{"formula": "C2/c Pd5B2(201) on P41212 TeO2(101)", "xc": "r2SCAN+rVV10", "remark": "this method failed a lab check: work of separation", "work of separation per unit area [J m-2]": 1.33}
{"formula": "In5ScLa6", "sg": "P2/m", "xc": "r²SCAN", "stiffness matrix element C11 [GPa]": 90.2, "stiffness matrix element C12 [GPa]": 36.6, "stiffness matrix element C13 [GPa]": 23.9, "stiffness matrix element C22 [GPa]": 53.5, "stiffness matrix element C23 [GPa]": 33.3, "stiffness matrix element C33 [GPa]": 78.6}
{"formula": "AuTa4", "sg": "Fmmm", "case": "-3% biaxial (010) strain at constant perpendicular cell length", "xc": "r2SCAN+SOC", "mean density of states in a window of roughly ±0.2 eV centred on EF [states/eV per atom]": 0.816}
{"formula": "LiFeSeO4Cl", "sg": "P21/m", "xc": "HSE06", "theoretical smallest valence-to-conduction band separation at the same k-point [eV]": 3.36}
{"formula": "ordered GeS0.2Se0.2Te0.6", "sg": "Cm", "xc": "HSE06", "theoretical energy band gap [eV]": 0.83}
{"formula": "Al2Au6Cr", "sg": "Fmmm", "xc": "r2SCAN + spin-orbit coupling", "MAE per unit volume [MJ/m³]": 3.38, "MAE [meV per magnetic atom]": 3.1}
{"formula": "VRb2IBr5", "sg": "Imm2", "xc": "r2SCAN+U+rVV10", "mean Bader effective charge QB of Rb [e]": 0.86, "mean Bader effective charge QB of V [e]": 1.72, "mean Bader effective charge QB of I [e]": -0.51, "mean Bader effective charge QB of Br [e]": -0.59}
{"formula": "HgCu2SiSe2S2", "sg": "Fmm2", "xc": "r2SCAN + spin-orbit coupling", "remark": "The undoped crystal's own electrons and holes change the coefficient by 10 μV/K or more up to 10¹⁸ per cm³ at 600 K and up to 10¹⁹ at 900 K, and the second set's often at heavier doping and lower temperature too. Those values, of which some even have their sign reversed, hang on the gap, and on giving electrons and holes the same relaxation time. r2SCAN usually makes a gap too narrow. HSE06 gives these bands a gap of 1.30 eV", "a-axis electrical conductivity per relaxation time σ/τ of the undoped material at 300 K [×10¹⁸ per Ω m s]": 4.3e-05, "a-axis electrical conductivity per relaxation time σ/τ of the undoped material at 600 K [×10¹⁸ per Ω m s]": 0.031, "a-axis electrical conductivity per relaxation time σ/τ of the undoped material at 900 K [×10¹⁸ per Ω m s]": 0.39, "ratio of b-axis electrical conductivity to relaxation time at 300 K without doping [×10¹⁸ per Ω m s]": 6.6e-05, "ratio of b-axis electrical conductivity to relaxation time at 600 K without doping [×10¹⁸ per Ω m s]": 0.042, "ratio of b-axis electrical conductivity to relaxation time at 900 K without doping [×10¹⁸ per Ω m s]": 0.48}
{"formula": "Ir3Zr5", "sg": "P63/mcm", "xc": "r²SCAN", "D(EF) [per eV per atom]": 0.83}
{"formula": "InMg", "sg": "P4/mmm", "xc": "r²SCAN", "bare Drude plasma energy [eV]": 9.61, "smallest principal Drude plasma energy ħω_p [eV]": 9.12, "lowest plasmon excitation energy [eV]": 11.56, "plasmonic quality factor −ε1/ε2 at 633 nm": 0.82, "absorptance averaged over the solar spectrum in the opaque limit [%]": 16, "luminous transmittance T_lum for a 10 nm thin film [%]": 12}
{"formula": "HgCu2SiSe4", "sg": "I-42m", "xc": "r²SCAN", "remark": "without LO-TO splitting", "highest Γ-point phonon frequency [1/cm]": 404}
{"formula": "Al2Ni3B2", "sg": "Cmmm", "xc": "r²SCAN", "minimum B–B interatomic distance [Å]": 1.74, "Ni–B nearest-neighbor distance [Å]": 2.15, "Al–B nearest-neighbor distance [Å]": 2.33, "Ni–Al nearest-neighbor distance [Å]": 2.47}
{"formula": "LaRhGeF", "sg": "P4/nmm", "xc": "r²SCAN", "absorption cross section per particle volume (C_abs/V) for a small sphere immersed in water, 400 to 700 nm [μm²/μm³]": 17, "absorption cross section per particle volume (C_abs/V) for a small sphere immersed in water, 700 to 1350 nm [μm²/μm³]": 4.8}
{"formula": "ZnCN2 (zinc carbodiimide)", "sg": "I-42d", "xc": "r²SCAN", "Zn 3d electron count per atom (filled states)": 9.9, "VBM-referenced center of mass of the occupied Zn 3d partial DOS [eV]": -5.12, "C 2p electron count per atom (filled states)": 1.9, "VBM-referenced center of mass of the occupied C 2p partial DOS [eV]": -4.90, "N 2p electron count per atom (filled states)": 4.2, "VBM-referenced center of mass of the occupied N 2p partial DOS [eV]": -3.80}
{"formula": "ordered Mg0.5Cd0.25Zn0.25Se", "sg": "I-42m", "xc": "r2SCAN+rVV10", "axial strain εa (%) at a volume strain of 1%": 0.32, "percent change in lattice parameter c per 1% change in volume": 0.36}
{"formula": "AuFe4Nb", "sg": "F-43m", "xc": "r²SCAN", "crystal density [g/cm^3]": 10.51, "energy relative to the most stable decomposition products [meV/atom]": 35, "E_coh per atom [eV per atom]": 4.78, "D(EF) [per eV per atom]": 0.95}
{"formula": "Cu2InBSe4", "sg": "I-4", "xc": "PBEsol+D3", "cell volume per atom [Å3/atom]": 20.2}
{"formula": "Ag2Pd3Y2", "sg": "C2/m", "xc": "r²SCAN", "stiffness matrix element C46 [GPa]": -0.1}
{"formula": "FeCaTlCl5", "sg": "C2/c", "xc": "r2SCAN+U+rVV10", "electron effective mass along a direction 8° from [001] [m_0]": 19}
{"formula": "Ag5F4Br", "sg": "I4/m", "xc": "PET-MAD-S 1.6 (machine-learned potential)", "softest optical mode frequency at q = 0 (negative if unstable) [1/cm]": -41.02}
{"formula": "Al2AuLa6", "sg": "P-62m", "xc": "r²SCAN", "formation enthalpy [eV per atom]": -0.37}
{"formula": "Au2PdMg4(0001) slab", "sg": "R-3m", "case": "14.6 Å thin film", "xc": "SOGGA", "WF [eV]": 3.45}
{"formula": "AuSb2Se", "sg": "Pmmm", "xc": "r²SCAN", "N(EF) with SOC [per eV per atom]": 0.40}
{"formula": "ZnCu2O4", "sg": "R3m", "xc": "r²SCAN", "rms displacement of Cu along c at 298 K [Å]": 0.070, "root mean square atomic displacement (Cu, ⊥ c, 298 K) [Å]": 0.067, "rms displacement of Zn along c at 298 K [Å]": 0.073, "root mean square atomic displacement (Zn, ⊥ c, 298 K) [Å]": 0.076, "rms displacement of O along c at 298 K [Å]": 0.079, "root mean square atomic displacement (O, ⊥ c, 298 K) [Å]": 0.076}
{"formula": "ordered La2Mg0.5Zn2.5", "sg": "P4/mmm", "xc": "r²SCAN", "minimum Zn–Zn interatomic distance [Å]": 2.87, "Mg–Zn nearest-neighbor distance [Å]": 2.96, "La–Zn nearest-neighbor distance [Å]": 3.21}
{"formula": "ordered Mg0.25Cd0.75S(210) slab", "sg": "P-43m", "case": "terminated by half a layer of Cd over half a layer of S, Mg (out of MgCd) and 2 S and, on the other side, terminated by Cd (out of MgCd) over half a layer of S, half a layer of Cd and 2 S", "xc": "r2SCAN+rVV10", "mean surface excess energy per unit area [J m-2]": 0.75, "isotropic part of the mean tensile surface stress [N/m]": 0.0}
{"formula": "Ca2RhPtZn", "sg": "Imm2", "case": "(110) surface, ending in half a plane of Zn over Ca", "xc": "r²SCAN", "change in distance of the outermost Zn atoms from the slab midplane on relaxation [Å]": -0.20}
{"formula": "Ca2AuGa", "sg": "Amm2", "case": "(010) surface, 6.1 Å film", "xc": "r²SCAN", "WF [eV]": 3.20}
{"formula": "Remeika phase Sn13Co4Ca3", "xc": "r²SCAN", "highest phonon frequency ω_max [1/cm]": 233, "average phonon wavenumber [1/cm]": 126, "Debye temperature from the mean lattice vibrational frequency [K]": 242, "width of the largest phonon bandgap [1/cm]": 7, "zero-point energy correction [meV/atom]": 23.4, "cV(298 K) [J/(g K)]": 0.253}
{"formula": "PdLaAsO", "sg": "P4/nmm", "xc": "r²SCAN", "real part of the relative permittivity at 633 nm": 7.4, "imaginary part of the dielectric constant at a wavelength of 633 nm": 0.72}
{"formula": "Ba4SrTe5", "sg": "R-3m", "case": "+3.6% uniaxial strain along [0001], other dimensions held", "xc": "rev-vdW-DF2", "elastic strain energy [meV/atom]": 8.573, "longitudinal stress in uniaxial tension (+) or compression (−) [GPa]": 1.792}
{"formula": "Ga2SiTe5", "sg": "Imm2", "xc": "r2SCAN+rVV10", "theoretical energy band gap [eV]": 0.19}